{"compound": "NbS2/single-layer α-In2Se3 (octahedral In down)", "method": "r²SCAN+rVV10", "unrelaxed work of separation [J/m²]": 0.261, "spacing [Å]": 3.27, "work function of the contact [eV]": 6.30, "change of vacuum level on adding the sheet [eV]": -1.54}
{"compound": "rhombohedral Zn2STe", "space_group": "R3m, rhombohedral", "system": "+3.6% shear strain between [0001] and [1-100]", "method": "DFT-PBEsol", "lowest optical phonon at the zone centre (negative if imaginary) [cm⁻¹]": 34.07}
{"compound": "rhombohedral VGaSe2", "space_group": "R-3m, rhombohedral", "method": "PET-OMAD-S (machine-learned potential)", "volume [Å³ per atom]": 19.7}
{"compound": "triclinic C6H17Cl3GeO2P2", "space_group": "P-1, triclinic", "method": "r²SCAN+rVV10", "mean Bader charge (Ge) [e]": 1.10, "mean Bader charge (H) [e]": 0.12, "mean Bader charge (C) [e]": -0.77, "mean Bader charge (P) [e]": 3.19, "mean Bader charge (O) [e]": -1.50, "mean Bader charge (Cl) [e]": -0.65}
{"compound": "orthorhombic K2LiGaBi2", "space_group": "Ibam, orthorhombic", "method": "r²SCAN+rVV10", "volume [Å³ per atom]": 31.2}
{"compound": "TiMo3Ga2C2", "space_group": "P3m1", "method": "DFT (r2SCAN)", "volume [Å³ per atom]": 13.2}
{"compound": "Nd2O2Te", "space_group": "I4/mmm", "system": "at 600 K", "method": "DFT (r2SCAN)", "lattice thermal conductivity (a) [W/(m K)]": 4.2, "lattice thermal conductivity (b) [W/(m K)]": 4.2, "lattice thermal conductivity (c) [W/(m K)]": 1.5}
{"compound": "BaSb2S4", "space_group": "P21/c", "method": "r²SCAN+rVV10", "highest phonon frequency [cm-1]": 356, "highest longitudinal phonon frequency at gamma [cm-1]": 350, "mean phonon frequency [cm-1]": 162, "Debye temperature of the mean phonon frequency [K]": 312, "widest phonon gap [cm-1]": 8, "zero point energy [meV/atom]": 30.2}
{"compound": "Mg2Fe7O12", "space_group": "C2/c", "method": "r²SCAN+U shifted to the HSE06 gap", "theoretical onset above band gap [eV]": 0.16, "efficiency of an ideal solar cell 0.5 μm thick by direct absorption [%]": 21.2}
{"compound": "KCuTe", "space_group": "P63/mmc", "method": "r²SCAN+rVV10", "distance to the next valence band [eV]": 0.00}
{"compound": "Hg2Sn3S8", "space_group": "C2/m", "method": "r²SCAN+rVV10", "hole mass (along b) [m_e]": 0.36, "hole mass (at 6° from the normal to the ab plane) [m_e]": 1.4, "hole mass (at 6° from a) [m_e]": 3.2}
{"compound": "ScAs on a Si (111) substrate", "method": "DFT (r2SCAN)", "interface energy [J/m²]": 0.47}
{"compound": "orthorhombic MgScZrN3", "space_group": "Imm2, orthorhombic", "method": "hybrid DFT (HSE06)", "theoretical band gap [eV]": 1.42}
{"compound": "orthorhombic CsNa2Bi", "space_group": "Pmmn, orthorhombic", "system": "-1% uniaxial strain along [010]", "method": "DFT-PBEsol", "lowest optical phonon at the zone centre (negative if imaginary) [cm⁻¹]": 37.97}
{"compound": "Sc", "space_group": "P63/mmc", "method": "DFT (r2SCAN)", "wavelength (dip in reflectance) [nm]": 530, "reflectance (dip in reflectance) [%]": 48}
{"compound": "tetragonal Y5PtZn4", "space_group": "P4/mmm, tetragonal", "method": "DFT (r2SCAN)", "resistivity times mean free path along worst axis [×10⁻¹⁶ Ω m²]": 20.8}
{"compound": "monoclinic Tl2H4AsPO8", "space_group": "C2, monoclinic", "system": "on the lattice of Cs2H4AsPO8", "method": "hybrid DFT (HSE06)", "theoretical band gap [eV]": 5.69}
{"compound": "Pm-3m NiAl (110) grown on P3221 SiO2 (01-11)", "method": "r²SCAN+rVV10", "remark": "this method failed a lab check: work of separation", "work of separation [J/m²]": 1.01}
{"compound": "V2AlC MAX phase", "system": "isolated Ta solute atom", "method": "DFT (r2SCAN)", "remark": "it replaces V; with a chemical potential of -0.86 eV for the replaced atom", "heat of solution from its element [eV]": -0.62}
{"compound": "zinc-blende InP", "system": "pair made of a substitutional S impurity at the P site and H at an interstitial site", "method": "DFT (r2SCAN)", "metastable transition level above valence band (+2/+1) [eV]": 0.88, "metastable transition level above valence band (+1/0) [eV]": 0.20}
{"compound": "orthorhombic BaPd3In2", "space_group": "Cmcm, orthorhombic", "method": "DFT (r2SCAN)", "colour CIELAB (L*)": 80, "colour CIELAB (a*)": 0.00, "colour CIELAB (b*)": 7, "colour CIELAB (C*)": 7}
{"compound": "P4/nmm LaOBr (001) grown on P-3m1 BaMg2Sb2 (0001)", "method": "r²SCAN+rVV10", "work of separation [J/m²]": 0.322, "shortest distance across [Å]": 2.80, "interface dipole [eV]": -0.488}
{"compound": "monoclinic Na2Li2MgZnTe4", "space_group": "Cm, monoclinic", "system": "+2.4% uniaxial strain along [010]", "method": "DFT-PBEsol", "mean electron mass [electron masses]": 0.16}
{"compound": "monoclinic NaNd2IrO6", "space_group": "P21/c, monoclinic", "method": "DFT (r2SCAN)", "highest phonon frequency [cm-1]": 685, "mean phonon frequency [cm-1]": 319, "Debye temperature of the mean phonon frequency [K]": 612, "widest phonon gap [cm-1]": 40, "zero point energy [meV/atom]": 59.3, "isochoric specific heat at 298 K [J/(g K)]": 0.333}